First-principles data

Task: estimate the PET-OMat-S (machine-learned potential) result for ZrTiN$_2$ (space group P$\bar{3}$m1).
Answer: conventional cell volume 87.22 Å³, number of formula units Z 2 and volume per atom 10.90 Å³

Task: estimate the r2SCAN result for YCu$_3$Rh$_4$O$_{12}$ (space group Im$\bar{3}$).
Answer: conventional cell volume 406.0 Å³, number of atoms in the cell 40 and volume per atom 10.15 Å³

Q: What does SG4 give for Ca$_2$AgPtIn$_4$ (space group Amm2)?
A: The conventional cell volume is 364.1 Å³ and the number of atoms in the cell is 16.

Task: estimate the PET-MAD-S 1.6 (machine-learned potential) result for TiMo (space group R-3m) (remark: doubtful: it relaxed to a cell whose proportions differ from the given one's by over 8%).
Answer: conventional cell volume (hexagonal axes) 97.79 Å³ and number of formula units Z 3

Q: What does r2SCAN+D3(BJ) give for C$_3$H$_5$ClN$_2$O (space group P2$_1$/c)?
A: The conventional cell volume is 491.3 Å³, the number of formula units Z is 4 and the volume per atom is 10.24 Å³.

Q: What does vdW-DF-cx give for beta-GaN?
A: The conventional cell volume (8 atoms) is 93.27 Å³.

Task: estimate the BEEF-vdW result for Ti$_2$PdGe$_2$ (space group P4/mbm).
Answer: conventional cell volume (10 atoms) 161.0 Å³

Task: estimate the LDA+U result for Cu2WS2Se2 (space group Fmm2).
Answer: conventional cell volume (28 atoms) 587.6 Å³ and volume per atom 20.98 Å³

Task: estimate the PBEsol result for CaScNi$_2$Al$_4$ (space group Amm2).
Answer: conventional cell volume (Z = 2) 266.0 Å³

Task: estimate the PBE result for HfTiNb$_2$Si$_4$ (space group Pmmm).
Answer: conventional cell volume 128.4 Å³ and number of formula units Z 1

Q: What does r2SCAN give for MnP-type MoAs?
A: The conventional cell volume (Z = 4) is 130.2 Å³.

Q: What does SOGGA give for Hf$_5$AgIn$_4$ (space group P4/mmm)?
A: The conventional cell volume is 201.8 Å³ and the number of formula units Z is 1.

Q: What does HSEsol give for Cs$_3$Li$_3$TeSe$_2$ (space group Pmmn)?
A: The conventional cell volume (Z = 2) is 540.7 Å³ and the volume per atom is 30.04 Å³.

Q: What does PBEsol give for Ba$_3$PbO$_5$ (space group P$\bar{4}$3m)?
A: The conventional cell volume (Z = 1) is 189.1 Å³.

Task: estimate the HSE06 result for CaBi$_2$HfO$_6$ (space group R3).
Answer: conventional cell volume (hexagonal axes, Z = 3) 458.7 Å³

Task: estimate the PET-OMAD-S (machine-learned potential) result for La3YLu2Se3S3 (space group Cm).
Answer: conventional cell volume 558.6 Å³, number of formula units Z 2 and volume per atom 23.28 Å³

Task: estimate the r2SCAN result for K$_2$NHS$_2$O$_7$ (space group P2$_1$/c).
Answer: conventional cell volume 778.4 Å³, number of atoms in the cell 52 and volume per atom 14.97 Å³

Task: estimate the rigid-ion Morse (force field) result for GeSi3O8 (space group P-4m2).
Answer: conventional cell volume 215.1 Å³ and number of formula units Z 1

Task: estimate the SevenNet-0 (machine-learned potential) result for zinc-blende LiBr.
Answer: conventional cell volume 209.1 Å³ and number of formula units Z 4

Q: What does PET-OMAD-S (machine-learned potential) give for Pb₄SSeTe₂ (space group Pmmm, orthorhombic)?
A: The conventional cell volume is 244.1 Å³ and the number of formula units Z is 1.

Q: What does optB88-vdW give for InN (space group F-43m)?
A: The conventional cell volume (Z = 4) is 131.9 Å³ and the volume per atom is 16.49 Å³.

Task: estimate the r2SCANh result for RuSnIn₁₄La₁₆O₄₈ (space group P-1).
Answer: conventional cell volume 1109 Å³ and number of atoms in the cell 80

Task: estimate the PBEsol result for ZrMnAu (space group C2/m).
Answer: conventional cell volume 205.9 Å³ and number of formula units Z 4

Task: estimate the r2SCAN result for Ti$_5$Pt$_3$ (space group P6$_3$/mcm).
Answer: conventional cell volume (16 atoms) 261.3 Å³ and volume per atom 16.33 Å³